Calculated properties

Task: estimate the r²SCAN result for monoclinic Cu2AsS3 (Cc, #9).
Answer: average QTAIM atomic volume of Cu 13.3 Å^3, average QTAIM atomic volume of As 17.9 Å^3 and average QTAIM atomic volume of S 22.6 Å^3

Task: estimate the HSE06+BSE result for scheelite-type SrMoO4 (I41/a) (at 4 GPa).
Answer: binding energy E_bind of the lowest momentum-direct exciton 1.681 eV, optical gap (lowest bright exciton) 4.003 eV and index of refraction n at a wavelength of 589 nm accounting for electron-hole attraction 1.988
Experimentally, SrMoO4 (I41/a) at ambient pressure has a refractive index of 1.91 (at 589 nm).

Q: What does PBEsol give for tetragonal V4CrMn (P4/mmm, #123)?
A: The formation energy from the elements is -0.16 eV atom⁻¹.

Q: What does r²SCAN give for cubic dicesium lithium hexacyanochromate(III) (Fm-3m, #225)?
A: The energy separation to the next valence band of the same spin is 0.01 eV.

Task: estimate the r²SCAN result for orthorhombic Sr6PdAu2 (Pnnm, #58) (remark: metallic, and in good metals electrons carry most of the heat).
Answer: ratio of bulk modulus to shear modulus 2.33, longitudinal sound velocity 2.72 km/s, vt 1.42 km/s, mean sound velocity vm 1.59 km/s, θ_Debye 137 K and minimum lattice contribution to the thermal conductivity 0.26 W/m·K

Task: estimate the r2SCAN with spin–orbit coupling result for electrons in BaCa2MgSi2O8 (P-3m1).
Answer: thermoelectric power at 900 K and a carrier density of 1e+18 cm⁻³ -542 uV/K, thermoelectric power at 900 K and a carrier density of 1e+19 cm⁻³ -346 uV/K, thermoelectric power at 900 K and a carrier density of 1e+20 cm⁻³ -168 uV/K and thermoelectric power at 900 K and a carrier density of 1e+21 cm⁻³ -96 uV/K

Q: What does r2SCAN+D4 give for neutral antisite P on the As sublattice (site 1 of 4) in orthorhombic Ga7P3As4 (Imm2, #44) (28 atoms/cell)?
A: The calculated widest gap in the density of states around EF is 1.488 eV and the calculated electronic gap between occupied and empty levels is 1.488 eV.

Q: What does r2SCAN+rVV10 with HSE06 band edges give for a Ni atom occupying a Sn lattice site in Janus SnSeS (P3m1, #156)?
A: The number of unpaired electrons in the +2 charge state is 0.00, the number of unpaired electrons in the 0 charge state is 0.00 and the number of unpaired electrons in the -1 charge state is 1.

Q: What does r²SCAN give for rhombohedral K3Ru2O6 (R3, #146)?
A: The K 3p orbital occupancy per atom is 5.9, the occupied K 3p band center relative to the valence band maximum is -13.29 eV, the Ru 4d orbital occupancy per atom is 5.8, the occupied Ru 4d band center relative to the valence band maximum is -4.01 eV, the O 2p orbital occupancy per atom is 4.9 and the occupied O 2p band center relative to the valence band maximum is -3.60 eV.

Q: What does r²SCAN give for monoclinic Sr2AlSi (P2_1/m, #11)?
A: The shortest Al–Si bond length is 2.58 Å and the shortest Sr–Si bond length is 3.32 Å.

Q: What does r²SCAN give for tetragonal Sr2Rh3AuSn4 (P-4m2, #115)?
A: The real part of the dielectric function at 633 nm is -6.3 and the Im(ε) at 633 nm is 12.

Task: estimate the r2SCAN+rVV10 result for amorphous (ZnO)0.595(SnO2)0.324(In2O3)0.081 (remark: a learned potential made the glass; this method failed its lab check; its conductivities tend to be low).
Answer: κAF(100 K) 0.449 W/m·K, κAF(150 K) 0.582 W/m·K, κAF(200 K) 0.672 W/m·K, κAF(250 K) 0.734 W/m·K, κAF(400 K) 0.827 W/m·K and κAF(500 K) 0.855 W/m·K